First-principles data

[DFT-r2SCAN] As₃Pb (C2/m): volume of the conventional unit cell (Z = 4) = 416.5 Å³, volume per atom = 26.03 Å³
[DFT-PBEsol] rock-salt SnTe (Fm-3m): cell volume V (8 atoms) = 248.9 Å³
[PET-OMat-S (machine-learned potential)] Cd₅S₃Te₂ (Imm2): unit cell volume = 596.4 Å³, number of formula units Z = 2
[LAK] CoFeV (P4/nmm) (remark: doubtful): unit cell volume (6 atoms) = 77.22 Å³
[MACE-MPA-0 (machine-learned potential)] BaBiO2Cl (Cmcm): cell volume V = 470.9 Å³, number of formula units Z = 4
[r2SCAN+rVV10] Cs3GaP2 (P21/c): unit cell volume = 1776 Å³, number of formula units Z = 8
[PET-MAD-S 1.6 (machine-learned potential)] C₃GeSi₄ (P-43m): unit cell volume (Z = 1) = 100.3 Å³, volume per atom = 12.54 Å³
[PET-OMAD-S (machine-learned potential)] GeO₆Si₂ (C2): cell volume (18 atoms) = 235.8 Å³, volume per atom = 13.10 Å³
[Stillinger-Weber (force field)] Hg3Zn3STe5 (P3m1): cell volume = 353.1 Å³, number of formula units Z = 1
[PBE+rVV10L] Ba2TaZrO6 (P4/mmm): unit cell volume = 143.9 Å³, number of atoms in the cell = 10
[DFT-r2SCAN] As₈Ga₆GeHg (F-43m): cell volume = 1510 Å³, number of atoms in the cell = 64
[DFT-HSE06] Ag₂Cs₄S₈TiW (C2): volume of the unit cell = 1060 Å³, number of atoms in the cell = 32
[DFT-HSE06] Ta₄W (R-3m): cell volume V (hexagonal axes, Z = 3) = 263.3 Å³
[rigid-ion Morse (force field)] O₈SiSn₃ (C2): cell volume (24 atoms) = 296.5 Å³
[DFT-r2SCAN] AmCmO3 (P3m1): unit cell volume (5 atoms) = 74.55 Å³
[DFT-PBEsol] rutile-type O₂Si: unit-cell volume (6 atoms) = 47.20 Å³
[DFT-PBE] CuBiS2 (P3m1): unit cell volume = 96.26 Å³, number of atoms in the cell = 4
[r2SCAN+D3(BJ)] GaH₆Na₃ (Fm-3m): unit cell volume = 453.2 Å³, number of atoms in the cell = 40, volume per atom = 11.33 Å³
[HSE06+D3] N₉OP (P2₁/c): unit-cell volume = 628.8 Å³, number of formula units Z = 4, volume per atom = 14.29 Å³
[DFT (LDA)] Cs₂F₆NiTl (Fm-3m): unit-cell volume = 660.0 Å³, number of atoms in the cell = 40
[DFT-r2SCAN] BaLa2Te4 (Pnma): cell volume = 1074 Å³, number of atoms in the cell = 28
[optB86b-vdW] orthorhombic LuFeO3 (Pnma): unit cell volume = 217.6 Å³, number of formula units Z = 4
[DFT-r2SCAN] AuLa₂Pd (P2₁/m): unit cell volume (8 atoms) = 213.8 Å³
[MACE-MPA-0+D3(BJ) (machine-learned potential)] C₂H₆Hg₂O₆S₂ (C2/c): volume of the conventional unit cell = 946.7 Å³, number of formula units Z = 4